DFT results

Crystal	Space group	Case	Theory	Remark	Result
PdAg2Au2	P-1	-	DFT-r2SCAN	-	energy above hull (E_hull) 17 meV atom⁻¹; cohesive energy (E_coh) 3.43 eV/atom; total DOS at the Fermi energy 0.27 per eV per atom; bare electronic specific heat coefficient γ 3.20 mJ/(mol K²); D_calc 14.09 g cm⁻³; ΔE_f with SOC -0.095 eV/atom
BiZrO₄	P-1, No. 2	-	harmonic phonons in HSE06 (as a correction to r2SCAN's)	-	lattice vibrational entropy at 298 K from HSE06 harmonic phonons 128.4 J/(mol K); harmonic vibrational specific heat C_v at T = 298 K calculated with HSE06 118.2 J/(mol K); upper edge divided by lower edge of the lowest-frequency gap in the HSE06 phonon spectrum (set to 1 without a gap) 1.02; HSE06 highest zone-center phonon frequency without the non-analytical correction 738 1/cm; HSE06 most negative phonon frequency (0 if no imaginary modes) 0 1/cm; lowest HSE06 optical phonon frequency at Γ (negative if imaginary) 59 1/cm
Ge₂O₃	R-3, No. 148	-	r2SCAN+rVV10	-	vibrational entropy at 50 K 5.5 J/(mol K); vibrational entropy at 100 K 20.0 J/(mol K); vibrational entropy at 200 K 55.5 J/(mol K); vibrational entropy at 298 K 88.0 J/(mol K); vibrational entropy at 600 K 161.5 J/(mol K); vibrational entropy at 1000 K 222.0 J/(mol K)
Pt₂PoSe₃	C2/m, No. 12	-	r2SCAN+rVV10	-	energy above hull (E_hull) 48 meV atom⁻¹; cohesive energy (E_coh) 4.15 eV/atom; total DOS at the Fermi energy 0.10 per eV per atom; bare electronic specific heat coefficient γ 1.50 mJ/(mol K²); D_calc 9.32 g cm⁻³; ΔE_f with SOC -0.317 eV/atom
a-Te₀.₄Si₀.₃₇Se₀.₂₃	-	-	r2SCAN+rVV10	a learned potential made the glass	vibrational entropy at 300 K 4.51 k_B per atom; E_ZPE 35.6 meV atom⁻¹
Ag3In with Ni on 1 of 15 Ag sites	-	-	DFT-r2SCAN	-	relative formation volume ΔV_f/V_elements -6.46 %; heat of formation -0.0201 eV/atom; E(compound) − E(competing phases) 0.039 eV/atom
CuAg9Au2	P-1	-	DFT-r2SCAN	-	energy above hull (E_hull) 38 meV atom⁻¹; cohesive energy (E_coh) 3.05 eV/atom; total DOS at the Fermi energy 0.26 per eV per atom; bare electronic specific heat coefficient γ 7.2 mJ/(mol K²); D_calc 11.71 g cm⁻³; ΔE_f with SOC -0.003 eV/atom
PdAu₄Ag₃	I4/mmm, No. 139	(001) in-plane biaxial strain of +2.4%, no out-of-plane cell relaxation	PBEsol+DMFT	-	electronic specific heat coefficient 5.256 mJ/(mol K²)
Y₆BeI₁₂	R-3, No. 148	-	a learned potential, harmonic, at constant volume, on a structure that the potential relaxed and DFT didn't	-	harmonic vibrational heat capacity at T = 298 K using a machine-learning force field (MLFF) 456 J/(mol K)
CaScIrO6	P-31c	-	DFT-r2SCAN	-	energy above hull (E_hull) 92 meV atom⁻¹; cohesive energy (E_coh) 5.44 eV/atom; total DOS at the Fermi energy 0.45 per eV per atom; bare electronic specific heat coefficient γ 9.54 mJ/(mol K²); D_calc 5.28 g cm⁻³; ΔE_f with SOC -2.091 eV/atom
LaRhAl	Pbcm, No. 57	-	DFT-r2SCAN	-	energy above hull (E_hull) 20 meV atom⁻¹; cohesive energy (E_coh) 5.17 eV/atom; total DOS at the Fermi energy 0.48 per eV per atom; bare electronic specific heat coefficient γ 3.42 mJ/(mol K²); D_calc 6.94 g cm⁻³
C7H6N4Zn	C2/c	-	r2SCAN+rVV10	-	isochoric molar heat capacity at 50 K 34 J/(mol K); isochoric molar heat capacity at 100 K 72 J/(mol K); isochoric molar heat capacity at 200 K 122 J/(mol K); isochoric molar heat capacity at 298 K 171 J/(mol K); isochoric molar heat capacity at 600 K 286 J/(mol K); isochoric molar heat capacity at 1000 K 358 J/(mol K)